DFT results

Task: estimate the a photodiode's simulation (drift-diffusion, with HSE06's gap and AMSET on r2SCAN's bands) result for OsSbS [P21/c, monoclinic].
Answer: photodiode 3 dB bandwidth 1.94 GHz, bandwidth × quantum efficiency 1.94 GHz, saturation photocurrent per unit area 188.6 A/cm² and quantum efficiency at a wavelength of 355 nm 100 %